First-principles data

r2SCAN+rVV10 predicts that Sr₂Cu₃ (space group P-3m1) has a ⟨q_Bader⟩(Sr) of 0.82 e and a ⟨q_Bader⟩(Cu) of -0.55 e.

r2SCAN+rVV10 gives OsBr₃Cl (space group Cc) a ⟨q_Bader⟩(Os) of 1.16 e, a ⟨q_Bader⟩(Br) of -0.27 e and a ⟨q_Bader⟩(Cl) of -0.36 e.

r²SCAN predicts that Ba₃AlSi₂ (space group P2₁/c) has a ⟨q_Bader⟩(Ba) of 1.17 e, a ⟨q_Bader⟩(Al) of 0.80 e and a ⟨q_Bader⟩(Si) of -2.16 e.

r²SCAN gives AgBiCdF₆ (space group P-6) a ⟨q_Bader⟩(Ag) of 0.79 e, a ⟨q_Bader⟩(Bi) of 2.26 e, a ⟨q_Bader⟩(Cd) of 1.55 e and a ⟨q_Bader⟩(F) of -0.77 e.

r²SCAN predicts that Y3P2S (space group Immm) has a ⟨q_Bader⟩(Y) of 1.83 e, a ⟨q_Bader⟩(P) of -1.97 e and a ⟨q_Bader⟩(S) of -1.56 e.

r²SCAN predicts that delafossite CuInO₂ (space group R-3m) has a ⟨q_Bader⟩(Cu) of 0.57 e, a ⟨q_Bader⟩(In) of 1.96 e and a ⟨q_Bader⟩(O) of -1.27 e.

r²SCAN gives Y₄PtGe₈ (space group Pmm2) a ⟨q_Bader⟩(Y) of 1.68 e, a ⟨q_Bader⟩(Pt) of -1.41 e and a ⟨q_Bader⟩(Ge) of -0.66 e.

r²SCAN gives Ca₂Ni₃ZnAs₄ (space group P-4m2) a ⟨q_Bader⟩(Ca) of 1.42 e, a ⟨q_Bader⟩(Ni) of -0.14 e, a ⟨q_Bader⟩(Zn) of 0.43 e and a ⟨q_Bader⟩(As) of -0.71 e.

r²SCAN gives BaInOsO6 (space group P312) a ⟨q_Bader⟩(Ba) of 1.71 e, a ⟨q_Bader⟩(In) of 1.98 e, a ⟨q_Bader⟩(Os) of 2.77 e and a ⟨q_Bader⟩(O) of -1.08 e.

r²SCAN predicts that Sc₂Mg₂Zn₁₅ (space group R-3m) has a ⟨q_Bader⟩(Sc) of 1.50 e, a ⟨q_Bader⟩(Mg) of 1.50 e and a ⟨q_Bader⟩(Zn) of -0.40 e.

r²SCAN predicts that CaB2O4 (space group P63) has a ⟨q_Bader⟩(Ca) of 1.63 e, a ⟨q_Bader⟩(B) of 2.44 e and a ⟨q_Bader⟩(O) of -1.63 e.

r2SCAN+rVV10 predicts that NbIBrCl₂ (space group Immm) has a ⟨q_Bader⟩(Nb) of 1.87 e, a ⟨q_Bader⟩(I) of -0.27 e, a ⟨q_Bader⟩(Br) of -0.52 e and a ⟨q_Bader⟩(Cl) of -0.54 e.

r²SCAN gives Ca₂Au₃InAl₄ (space group P-4m2) a ⟨q_Bader⟩(Ca) of 1.42 e, a ⟨q_Bader⟩(Au) of -2.61 e, a ⟨q_Bader⟩(In) of -0.64 e and a ⟨q_Bader⟩(Al) of 1.41 e.

r2SCAN+U predicts that SrMnNpO₅ (space group P-1) has a ⟨q_Bader⟩(Sr) of 1.65 e, a ⟨q_Bader⟩(Mn) of 1.54 e, a ⟨q_Bader⟩(Np) of 2.82 e and a ⟨q_Bader⟩(O) of -1.20 e.

r²SCAN gives AmZnSbO (space group P4/nmm) a ⟨q_Bader⟩(Am) of 1.82 e, a ⟨q_Bader⟩(Zn) of 0.31 e, a ⟨q_Bader⟩(Sb) of -0.80 e and a ⟨q_Bader⟩(O) of -1.32 e.

r2SCAN+rVV10 predicts that La4SiPBr2 (space group P2/m) has a ⟨q_Bader⟩(La) of 1.44 e, a ⟨q_Bader⟩(Si) of -2.01 e, a ⟨q_Bader⟩(P) of -1.94 e and a ⟨q_Bader⟩(Br) of -0.91 e.

r2SCAN+rVV10 predicts that C13H7Cl2N2O2 (space group P-1) has a ⟨q_Bader⟩(C) of 0.15 e, a ⟨q_Bader⟩(H) of 0.10 e, a ⟨q_Bader⟩(O) of -0.51 e, a ⟨q_Bader⟩(N) of -0.55 e and a ⟨q_Bader⟩(Cl) of -0.22 e.

r²SCAN gives Cs3K2NpO6 (space group C2/m) a ⟨q_Bader⟩(Cs) of 0.82 e, a ⟨q_Bader⟩(K) of 0.84 e, a ⟨q_Bader⟩(Np) of 2.86 e and a ⟨q_Bader⟩(O) of -1.17 e.

r²SCAN predicts that ordered Ni₃Sb₀.₅As₀.₅ (space group P4/mmm) has a ⟨q_Bader⟩(Ni) of -0.02 e, a ⟨q_Bader⟩(Sb) of 0.31 e and a ⟨q_Bader⟩(As) of -0.20 e.

r2SCAN+rVV10 gives RbCuPtSe₃ (space group P2₁/m) a ⟨q_Bader⟩(Rb) of 0.79 e, a ⟨q_Bader⟩(Cu) of 0.35 e, a ⟨q_Bader⟩(Pt) of 0.21 e and a ⟨q_Bader⟩(Se) of -0.45 e.

r²SCAN predicts that Ti₂VGaC (space group P4/mmm) has a ⟨q_Bader⟩(Ti) of 1.37 e, a ⟨q_Bader⟩(V) of 0.90 e, a ⟨q_Bader⟩(Ga) of -1.38 e and a ⟨q_Bader⟩(C) of -2.25 e.

r²SCAN gives Na₂UO₄ (space group Pccn) a ⟨q_Bader⟩(Na) of 0.89 e, a ⟨q_Bader⟩(U) of 2.97 e and a ⟨q_Bader⟩(O) of -1.19 e.

r2SCAN+U predicts that Ba5Mn3O12F (space group P63/m) has a ⟨q_Bader⟩(Ba) of 1.65 e, a ⟨q_Bader⟩(Mn) of 1.95 e, a ⟨q_Bader⟩(O) of -1.10 e and a ⟨q_Bader⟩(F) of -0.86 e.

r²SCAN gives Ag₅Au₃S₄ (space group P1) a ⟨q_Bader⟩(Ag) of 0.41 e, a ⟨q_Bader⟩(Au) of 0.06 e and a ⟨q_Bader⟩(S) of -0.55 e.